Calculated properties

crystal; symmetry; functional; result
Ca5O4(OH)2; P-3m1; r2SCAN+rVV10; "volume of the conventional unit cell 163.2 Å³; number of formula units Z 1"
rhombohedral LiN₃ (lithium azide); R3̄m; r2SCAN; "volume of the conventional unit cell (hexagonal axes) 131.4 Å³; number of atoms in the cell 12; volume per atom 10.95 Å³"
MoGa2; Cmcm; r2SCAN; "volume of the conventional unit cell (Z = 4) 181.1 Å³; volume per atom 15.09 Å³"
monoclinic Ca₂Mg₄TeS₅; C2/m; GAM; volume of the conventional unit cell (24 atoms) 517.4 Å³
rhombohedral ordered MgSe₀.₅Te₀.₅; R3̄m; PBEsol; "volume of the conventional unit cell (hexagonal axes, 12 atoms) 275.6 Å³; volume per atom 22.96 Å³"
1T-niobium disulphide; P3̄m1; r2SCAN+D3(BJ); volume of the conventional unit cell (Z = 1) 57.97 Å³
tetragonal Pd-Ni-Cu-Al compound PdNiCuAl; I4̄m2; MACE-MPA-0 (machine-learned potential); volume of the conventional unit cell (8 atoms) 103.4 Å³
orthorhombic cesium manganese chromium sulfide (Cs₂MnCrS₄); Imm2; r2SCAN; volume of the conventional unit cell (16 atoms) 494.1 Å³
orthorhombic In₃PAsSb; Imm2; revPBE+D3(BJ); volume of the conventional unit cell (Z = 2) 354.4 Å³
rhombohedral CdTlAs₃O₆; R3; HSE03; "volume of the conventional unit cell (hexagonal axes) 667.4 Å³; number of atoms in the cell 33; volume per atom 20.23 Å³"
monoclinic zinc cadmium copper oxide (ZnCdCu₄O₆); Cm; PBEsol; "volume of the conventional unit cell 275.3 Å³; number of atoms in the cell 24"
cubic ordered Sn₀.₅Ge₀.₅; F4̄3m; PET-MAD-S 1.6 (machine-learned potential); "volume of the conventional unit cell 232.7 Å³; number of atoms in the cell 8"
1T-titanium(IV) sulfide; P3̄m1; rVV10; "volume of the conventional unit cell 58.63 Å³; number of atoms in the cell 3; volume per atom 19.54 Å³"
orthorhombic francium cadmium phosphide (Fr₄CdP₂); Pnnm; r2SCAN+rVV10; "volume of the conventional unit cell (Z = 2) 642.6 Å³; volume per atom 45.90 Å³"
tetragonal titanium palladium aluminum chloride (Ti₂Pd₃AlCl₂); I4̄m2; PBE+D3(BJ); volume of the conventional unit cell (Z = 2) 292.9 Å³
monoclinic indium gallium antimonide (In₅GaSb₆); Pm; PBEsol; "volume of the conventional unit cell 403.9 Å³; number of formula units Z 1"
monoclinic Mn₂(SO₄)(OH)₂; C2/c; r2SCAN+U+rVV10; "volume of the conventional unit cell 462.9 Å³; number of formula units Z 4"
tetragonal LiAlS₂ (lithium aluminum disulfide); I4̄2d; PET-MAD-S 1.6+D3(BJ) (machine-learned potential); "volume of the conventional unit cell 311.4 Å³; number of atoms in the cell 16; volume per atom 19.46 Å³"
alpha-SnSe; Pnma; r2SCAN+rVV10; volume of the conventional unit cell (8 atoms) 215.4 Å³
monoclinic AlPO₄ (aluminum orthophosphate); C2/c; r2SCAN; "volume of the conventional unit cell (Z = 24) 3292 Å³; volume per atom 22.86 Å³"
monoclinic Cs₂Zn₂HfSeS₄; C2/c; r2SCAN; volume of the conventional unit cell (Z = 4) 1103 Å³
SnSrRu2O6; Imm2; SevenNet-0 (machine-learned potential); "volume of the conventional unit cell 252.4 Å³; number of atoms in the cell 20; volume per atom 12.62 Å³"
perovskite potassium trifluorozincate; -; PBE; volume of the conventional unit cell (Z = 1) 70.11 Å³
CsCl-type iron monoaluminide; -; MACE-MPA-0 (machine-learned potential); "volume of the conventional unit cell (2 atoms) 23.33 Å³; volume per atom 11.67 Å³"